[DFT-r2SCAN] Fe2Sr2OS2F2 (#139): lowest optical phonon at the zone centre (negative if imaginary) = 65.25 cm⁻¹
[DFT-PBEsol] Au2MoTa (#65): lowest optical phonon at the zone centre (negative if imaginary) = 61.08 cm⁻¹
[DFT-PBEsol] AcAgPH (#129), +3.6% shear strain between [100] and [001]: lowest optical phonon at the zone centre (negative if imaginary) = 73.68 cm⁻¹
[DFT-PBEsol] Si5CGe4 (#119), +2.4% shear strain between [110] and [001]: lowest optical phonon at the zone centre (negative if imaginary) = 72.40 cm⁻¹
[DFT-HSE06] Sn3SiGe4 (#38): lowest optical phonon at the zone centre (negative if imaginary) = 46.05 cm⁻¹
[DFT-r2SCAN] GaZr2Sb3 (#115), +3.6% shear strain between [100] and [001]: lowest optical phonon at the zone centre (negative if imaginary) = 79.92 cm⁻¹
[Stillinger-Weber (force field)] ZnHg3Se2Te2 (#25): lowest optical phonon at the zone centre (negative if imaginary) = 43.01 cm⁻¹
[DFT (LDA)] Tl2SCl4Br2 (I4/mmm): lowest optical phonon at the zone centre (negative if imaginary) = 22.52 cm⁻¹
[PET-OMAD-S (machine-learned potential)] AlMg4Ir4B (#12): lowest optical phonon at the zone centre (negative if imaginary) = 47.36 cm⁻¹
[PET-OMAD-S (machine-learned potential)] rock-salt HfN (#225), +3.6% shear strain between [001] and [110]: lowest optical phonon at the zone centre (negative if imaginary) = 505.3 cm⁻¹
[DFT-r2SCAN] GaRuSr2 (#160), +0.75% biaxial strain in the (0001) plane: lowest optical phonon at the zone centre (negative if imaginary) = 71.48 cm⁻¹
[PET-OMAD-S (machine-learned potential)] MgCuRhSc (#216): lowest optical phonon at the zone centre (negative if imaginary) = 117.0 cm⁻¹
[rVV10] Mo4S3SeTe4 (#156), +1.6% biaxial strain in the (0001) plane, other dimensions held: lowest optical phonon at the zone centre (negative if imaginary) = 13.85 cm⁻¹
[DFT-r2SCAN] LaAcK2Se4 (#10): lowest optical phonon at the zone centre (negative if imaginary) = 52.73 cm⁻¹, mean electronic relative permittivity = 4.641, long-wavelength refractive index (mean over directions) = 2.154
[DFT-HSE06] Zn4HgCdTe6 (#156): lowest optical phonon at the zone centre (negative if imaginary) = 20.38 cm⁻¹
[DFT-r2SCAN] RhYC2 (#38), -1% uniaxial strain along [010]: lowest optical phonon at the zone centre (negative if imaginary) = 149.8 cm⁻¹
[PET-MAD-S 1.6 (machine-learned potential)] BiIn5Mg2 (#55): lowest optical phonon at the zone centre (negative if imaginary) = 14.62 cm⁻¹
[DFT-r2SCAN] CsI2 (#12): lowest optical phonon at the zone centre (negative if imaginary) = 14.28 cm⁻¹, mean electronic relative permittivity = 4.059, long-wavelength refractive index (mean over directions) = 2.015
[DFT-r2SCAN] wolframite-type MoZnO4, +1.5% uniaxial strain along [001]: lowest optical phonon at the zone centre (negative if imaginary) = 87.76 cm⁻¹
[DFT-PBEsol] TlMgKF4 (#107): lowest optical phonon at the zone centre (negative if imaginary) = 61.38 cm⁻¹, mean electronic relative permittivity = 2.757, long-wavelength refractive index (mean over directions) = 1.661, birefringence (extraordinary less ordinary index) = -0.062